DFT results

With r²SCAN+rVV10, we obtain for Y3RhC4 [C2/m] a volume of the conventional unit cell (16 atoms) of 241.0 Å³.
Calculations on Y2Rh2Zn [Immm] with PET-OMat-S (machine-learned potential) yield a unit cell volume of 201.4 Å³ and a number of atoms in the cell of 10.
Calculations on La2CoSn [R3m] with vdW-DF3-opt1 yield a cell volume (hexagonal axes) of 294.8 Å³, a number of formula units Z of 3 and a volume per atom of 24.57 Å³.
With r²SCAN+D4, we obtain for In3Al2P4As [R3m] a unit cell volume (hexagonal axes) of 715.6 Å³ and a number of formula units Z of 3.
With PBE, we obtain for Cs4BiVCl12 [R-3m] a conventional cell volume (hexagonal axes) of 1859 Å³, a number of formula units Z of 3 and a volume per atom of 34.43 Å³.
Calculations on CAsOF7 [Cm] with r²SCAN+rVV10 yield a conventional cell volume of 255.0 Å³ and a number of atoms in the cell of 20.
With LDA, we obtain for rocksalt ScN [Fm-3m] a unit cell volume of 86.99 Å³ and a number of atoms in the cell of 8.
With r²SCAN+rVV10, we obtain for VSbS3 [Pnma] a unit cell volume of 411.4 Å³ and a number of atoms in the cell of 20.
Calculations on NaMnCrI6 [R3] with r2SCAN yield a unit-cell volume (hexagonal axes, Z = 3) of 924.2 Å³ and a volume per atom of 34.23 Å³.
Calculations on PbZn4Te2Se3 [Cm] with HSEsol+SOC yield a unit cell volume (20 atoms) of 534.4 Å³.
With r2SCAN, we obtain for Ni2Rh3Pt [C2/m] a cell volume (Z = 4) of 316.3 Å³.
Calculations on Cs2Na2Mg4SbAs3 [I4mm] with PBEsol yield a unit cell volume of 714.6 Å³ and a number of formula units Z of 2.